CuZnO2 in P21/m, No. 11 / rVV10 / unit cell volume (Z = 2): 92.50 Å³
MgVO3 in Cmcm / CHGNet 0.3.0 (machine-learned potential) / unit cell volume: 291.0 Å³ / number of atoms in the cell: 20
HfAu4Zn in C2/m / HSE06 hybrid DFT / unit cell volume: 210.7 Å³ / number of formula units Z: 2 / volume per atom: 17.56 Å³
GaZrP2F in Amm2, No. 38 / DFT (PBEsol) / unit cell volume (Z = 2): 189.5 Å³ / volume per atom: 18.95 Å³
fcc La in Fm-3m / r2SCAN meta-GGA / unit cell volume: 147.7 Å³ / number of atoms in the cell: 4 / volume per atom: 36.92 Å³
LiInTeS4 in Imma, No. 74 / r2SCAN meta-GGA / unit cell volume (28 atoms): 642.6 Å³
(AsCl3)(BrCl)(Cl2) in P-1, No. 2 / r2SCAN+rVV10 / unit cell volume: 469.6 Å³ / number of atoms in the cell: 16
AgGaOS in P21/c / DFT (PBEsol) / unit cell volume: 286.9 Å³ / number of atoms in the cell: 16 / volume per atom: 17.93 Å³
Y10CdAg in Cmmm / DFT (PBEsol) / unit cell volume: 689.0 Å³ / number of atoms in the cell: 24
LaAgBi10Ta4O28 in P1, No. 1 / r2SCAN meta-GGA / unit cell volume (44 atoms): 648.1 Å³
LaFeAs2 in P4/nmm, No. 129 / r2SCAN meta-GGA / unit cell volume: 168.0 Å³ / number of atoms in the cell: 8
BaSrPb2 in Pm, No. 6 / PET-OMat-S (machine-learned potential) / unit cell volume: 161.6 Å³ / number of formula units Z: 1
Cd2SnPbP3Bi in P1, No. 1 / MACE-MPA-0 (machine-learned potential) / unit cell volume (Z = 1): 238.8 Å³
ZrHfMo in I4mm, No. 107 / MACE-MPA-0 (machine-learned potential) / unit cell volume (6 atoms): 122.0 Å³
InAl3Te6 in P1, No. 1 / r2SCAN+rVV10 / unit cell volume: 328.2 Å³ / number of formula units Z: 1 / volume per atom: 32.82 Å³
C7H7CaNO6 in C2/c, No. 15 / r2SCAN+rVV10 / unit cell volume: 891.4 Å³ / number of atoms in the cell: 88